Task: estimate the r²SCAN+rVV10, harmonic result for beryllium pyrophosphate (Be2P2O7) in C2, monoclinic (element: O).
Answer: r2SCAN ZPE 111.6 meV per atom, S_vib(298 K, r2SCAN) 128 J/(mol K), r2SCAN harmonic phonon heat capacity at 298 K 152 J/(mol K) and centroid of the O-projected phonon DOS calculated with r2SCAN 563 1/cm

Task: estimate the self-consistent phonons (a learned potential corrected by r²SCAN, on DFT's structure as the potential relaxed it when warm) result for CuInTe2 in I-42d (temperature: 300).
Answer: SCPH phonon free energy at room temperature using a machine-learned potential corrected to r2SCAN -55.1 meV per atom, vibrational entropy at 300 K by SCPH in a potential corrected to r2SCAN 174.0 J/(mol K) and lowest temperature of dynamical stability from SCPH with an r2SCAN-corrected MLIP 0.0 K
As measured, CuInTe2 (I-42d) has a standard entropy of 180.8 J/(mol K) (298 K, integrated from measured Cp, low-temperature calorimetry).